r2SCAN with the coupling to phonons gives AlYGe in P63/mmc, No. 194 a Sommerfeld constant γ from r2SCAN of 2.08 mJ/(mol K²).

r2SCAN with the coupling to phonons predicts that Be7Os2LiSi2 in P3m1, No. 156 has a Sommerfeld constant γ from r2SCAN of 16.59 mJ/(mol K²).

r2SCAN with the coupling to phonons predicts that ScAl3 in I4/mmm has a Sommerfeld constant γ from r2SCAN of 5.06 mJ/(mol K²).

r2SCAN with the coupling to phonons predicts that NbRaO3 in Pm-3m, No. 221 has a Sommerfeld constant γ from r2SCAN of 3.68 mJ/(mol K²).

r2SCAN with the coupling to phonons gives Ag3O in P-31m a Sommerfeld constant γ from r2SCAN of 1.57 mJ/(mol K²).

r2SCAN with the coupling to phonons predicts that Bi3Th in Pm-3m, No. 221 has a Sommerfeld constant γ from r2SCAN of 8.93 mJ/(mol K²).

r2SCAN with the coupling to phonons predicts that InMg2Sc3 in P-3m1, No. 164 has a Sommerfeld constant γ from r2SCAN of 15.28 mJ/(mol K²).

r2SCAN with the coupling to phonons predicts that CuTi2N in P63/mmc, No. 194 has a Sommerfeld constant γ from r2SCAN of 5.06 mJ/(mol K²).

r2SCAN with the coupling to phonons predicts that Sn2Y in Cmcm, No. 63 has a Sommerfeld constant γ from r2SCAN of 3.94 mJ/(mol K²).

r2SCAN with the coupling to phonons gives Be4Cu in P-3m1, No. 164 a Sommerfeld constant γ from r2SCAN of 2.64 mJ/(mol K²).

r2SCAN with the coupling to phonons gives Tl3Sb in R-3c a Sommerfeld constant γ from r2SCAN of 9.05 mJ/(mol K²).

r2SCAN with the coupling to phonons predicts that BiLaCa in I4/mmm, No. 139 has a Sommerfeld constant γ from r2SCAN of 4.42 mJ/(mol K²).